With r2SCAN, we obtain for Ca₃AgGa [Cmcm, No. 63] an elastic constant C11 of 64.0 GPa, an elastic constant C12 of 21.9 GPa, an elastic constant C13 of 12.5 GPa, an elastic constant C22 of 44.4 GPa, an elastic constant C23 of 21.2 GPa and an elastic constant C33 of 65.7 GPa.
Calculations on Sr₂CaWO₆ [Fm3̄m, No. 225] with r2SCAN yield an elastic constant C11 of 274 GPa, an elastic constant C12 of 56.2 GPa and an elastic constant C44 of 32.9 GPa.
With r2SCAN, we obtain for Fe₂CoNi₉ [P4/mmm, No. 123] an elastic constant C11 of 282 GPa, an elastic constant C12 of 189 GPa, an elastic constant C13 of 164 GPa, an elastic constant C33 of 301 GPa, an elastic constant C44 of 140 GPa and an elastic constant C66 of 150 GPa.
With r2SCAN, we obtain for Mn₂₄Co₅ [P1, No. 1] an elastic constant C44 of 55.9 GPa, an elastic constant C55 of 69.2 GPa, an elastic constant C66 of 65.7 GPa, an elastic constant C14 of 1.2 GPa, an elastic constant C15 of 1.3 GPa and an elastic constant C16 of 1.8 GPa.
With r2SCAN, we obtain for Hf₂Zr₂N₃ [C2/m, No. 12] an elastic constant C46 of -4.7 GPa.
With r2SCAN, we obtain for BiGaSbO₆ [P3̄1c, No. 163] an elastic constant C11 of 290 GPa, an elastic constant C12 of 127 GPa, an elastic constant C13 of 108 GPa, an elastic constant C33 of 201 GPa, an elastic constant C44 of 94.3 GPa and an elastic constant C15 of 19.3 GPa.
With r2SCAN, we obtain for SrCuAl₂ [Cmcm, No. 63] an elastic constant C44 of 28.7 GPa, an elastic constant C55 of 62.7 GPa and an elastic constant C66 of 28.6 GPa.
Calculations on Ba₈PtSi₂O₁₄ [C2/m, No. 12] with r2SCAN yield an elastic constant C46 of 3.8 GPa.
With r2SCAN, we obtain for FeRh₅Pt₄ [P4/mmm, No. 123] an elastic constant C11 of 412 GPa, an elastic constant C12 of 155 GPa, an elastic constant C13 of 213 GPa, an elastic constant C33 of 362 GPa, an elastic constant C44 of 129 GPa and an elastic constant C66 of 81.1 GPa.
With r2SCAN, we obtain for Sr2MgAg4Sn3 [P-4m2] an elastic constant C11 of 89.1 GPa, an elastic constant C12 of 23.4 GPa, an elastic constant C13 of 48.7 GPa, an elastic constant C33 of 79.7 GPa, an elastic constant C44 of 17.6 GPa and an elastic constant C66 of 18.0 GPa.
Calculations on AgAu₈Zn₂ [C2/m, No. 12] with r2SCAN yield an elastic constant C46 of 10.2 GPa.
Calculations on TaCrPd₆ [P4/mmm, No. 123] with r2SCAN yield an elastic constant C11 of 273 GPa, an elastic constant C12 of 147 GPa, an elastic constant C13 of 144 GPa, an elastic constant C33 of 264 GPa, an elastic constant C44 of 107 GPa and an elastic constant C66 of 116 GPa.
Calculations on FeGeSi₃₀ [P1, No. 1] with r2SCAN yield an elastic constant C44 of 52.4 GPa, an elastic constant C55 of 72.2 GPa, an elastic constant C66 of 70.0 GPa, an elastic constant C14 of -4.8 GPa, an elastic constant C15 of -8.1 GPa and an elastic constant C16 of -10.3 GPa.
Calculations on Ta7Al6 [R-3m] with r2SCAN yield an elastic constant C11 of 330 GPa, an elastic constant C12 of 106 GPa, an elastic constant C13 of 104 GPa, an elastic constant C33 of 305 GPa, an elastic constant C44 of 85.3 GPa and an elastic constant C14 of 10.1 GPa.
With r²SCAN+rVV10, we obtain for Cs₂NiP₂S₆ [P2₁/c, No. 14] an elastic constant C11 of 85.1 GPa, an elastic constant C12 of 8.0 GPa, an elastic constant C13 of 8.2 GPa, an elastic constant C22 of 34.4 GPa, an elastic constant C23 of 13.7 GPa and an elastic constant C33 of 30.1 GPa.
With r2SCAN, we obtain for TiV3C2P2 [P3m1] an elastic constant C11 of 381 GPa, an elastic constant C12 of 113 GPa, an elastic constant C13 of 160 GPa, an elastic constant C33 of 413 GPa, an elastic constant C44 of 214 GPa and an elastic constant C14 of -3.2 GPa.